First-principles data

* zinc-blende GaP (space group F-43m): PBE unit cell volume (Z = 4) 166.7 Å³
* Cr6PdRh (space group Pm-3): PBEsol unit cell volume (Z = 1) 96.54 Å³, volume per atom 12.07 Å³
* CoNiPd2 (space group P-6m2): EAM (force field) unit cell volume 105.8 Å³, number of atoms in the cell 8, volume per atom 13.23 Å³
* cubic Mg2Si: PBEsol unit cell volume 252.8 Å³, number of atoms in the cell 12, volume per atom 21.06 Å³
* SiSe (space group Cmcm): r²SCAN+rVV10 unit cell volume 196.4 Å³, number of atoms in the cell 8
* Pd2Rh (space group P-3m1): r2SCAN unit cell volume 522.7 Å³, number of atoms in the cell 36
* Pt2SSe2Te (space group P3m1): r²SCAN+rVV10 unit cell volume 129.0 Å³, number of formula units Z 1
* Br6CuHfLi (space group R3): r²SCAN+D3(BJ)-ATM unit cell volume (hexagonal axes, Z = 3) 730.4 Å³
* double perovskite Ca3O6W: r2SCAN unit cell volume 256.8 Å³, number of atoms in the cell 20
* Mg2SSeTe6Zn6 (space group Cm): r2SCAN unit cell volume 882.5 Å³, number of formula units Z 2
* 1T-HfS2 (space group P-3m1): PET-OMat-S+D3(BJ) (machine-learned potential) unit cell volume (Z = 1) 64.49 Å³
* O16Pt7V (space group C2/m): r²SCAN+U unit cell volume (Z = 2) 509.8 Å³
* Ba2ZrSnO6 (space group Fm-3m): rigid-ion Morse (force field) unit cell volume (40 atoms) 575.8 Å³
* FeP4V3 (space group Pm): r2SCAN (remark: doubtful) unit cell volume (8 atoms) 104.9 Å³
* AlGa2N3 (space group P6_3mc): r2SCAN unit cell volume (12 atoms) 133.1 Å³
* BaCO3 (space group R3m): r²SCAN0 unit cell volume (hexagonal axes) 222.9 Å³, number of atoms in the cell 15
* Cl6K3Sc (space group Fm-3m): PBEsol unit cell volume (40 atoms) 1227 Å³
* NiTi2 (space group P-3m1): PBE unit cell volume 45.33 Å³, number of formula units Z 1
* Sc5Si2Te (space group I4/mcm): r²SCAN+rVV10 unit cell volume 655.0 Å³, number of formula units Z 4
* O4SiSn (space group P2_1/c): PET-MAD-S 1.6 (machine-learned potential) unit cell volume 117.2 Å³, number of atoms in the cell 12
* LuAl3O6 (space group Cmcm): r2SCAN unit cell volume 761.6 Å³, number of formula units Z 8, volume per atom 9.520 Å³
* Si3Ge2Sn (space group I-4m2): PBEsol unit cell volume (Z = 2) 275.3 Å³, volume per atom 22.94 Å³
* CS2 (space group Pnma): PET-OMat-S+D3(BJ) (machine-learned potential) unit cell volume (Z = 4) 310.8 Å³, volume per atom 25.90 Å³
* NiAs-type MgS: SCAN0 unit cell volume 69.44 Å³, number of atoms in the cell 4